DFT results

## Gd2O2Se in P63/mmc
DFT-r2SCAN results
mean spins with what they induce (Gd): 7 μB

## Ruddlesden-Popper ZrSr2O4 in I4/mmm, no. 139
diffusion Monte Carlo on cohesion (with LDA's fixed nodes) results
cohesive energy by diffusion Monte Carlo: 6.33 eV per atom

## GaLiNa2As2(130) surface in Cmce, no. 64, terminated by Na over As, Na, LiGa, As, Na and As, from the bulk band edges
DFT-HSE06 results
surface electron affinity: 1.85 eV

## LaY2Au3 in P4/mmm
DFT-r2SCAN results
colour CIELAB (L*): 78
colour CIELAB (a*): -10
colour CIELAB (b*): 16
colour CIELAB (C*): 18

## HgCsSbTe3 in Cc, no. 9, temperature: 300
DFT-r2SCAN results
lattice thermal conductivity in its best direction at 300 K by the Boltzmann equation in r2SCAN: 0.43 W/(m K)
mean lattice thermal conductivity with one isotope of each element at 300 K by the Boltzmann equation in r2SCAN: 0.35 W/(m K)
share of the heat-carrying phonons' scattering that is by four-phonon collisions at 300 K by the Boltzmann equation in r2SCAN: 12.0 %
free path beyond which half of the heat is carried at 300 K by the Boltzmann equation in r2SCAN: 8.1 nm
lattice thermal conductivity along a at 300 K by the Boltzmann equation in r2SCAN: 0.40 W/(m K)
lattice thermal conductivity along b at 300 K by the Boltzmann equation in r2SCAN: 0.21 W/(m K)

## AuAg5Mg2 in Pbam, no. 55
DFT-r2SCAN results
width of hyperbolic range: 0.00 eV
mean interband ε2 from 800 to 2500 nm: 15

## K2LiAlH6 in R-3m
DFT-r2SCAN results
formation energy: -0.37 eV per atom

## BaGeF6 in R-3, (10-10) surface, ending in F over F and F, from the bulk band edges
DFT-HSE06 results
surface ionization energy: 10.92 eV

## Mn5Ge in Cmmm, no. 65
DFT-r2SCAN results
states at the Fermi level: 0.66 per eV per atom

## ottemannite Sn2S3 in Pnma, temperature: 600, carriers: electrons, doping: 19
phonons at Γ and the response to a field (r2SCAN+rVV10) results
static permittivity, as AMSET was given it: 19.0
polar phonon's effective energy: 25 meV

## Pt2TiS2Se4 in P3m1, no. 156
HSE06+D3(BJ) results
density of states within about 0.2 eV of the Fermi level: 0.155 states/eV per atom
shear modulus (Hill average): 39.04 GPa
Young's modulus (Hill average): 95.82 GPa
elastic constant C11: 179.3 GPa
elastic constant C12: 54.76 GPa
elastic constant C13: 30.89 GPa

## Tc3LaO12 in R3c, no. 161
r2SCAN shifted to the HSE06 gap results
refractive index at 589 nm (across c): 1.97
refractive index at 589 nm (along c): 1.94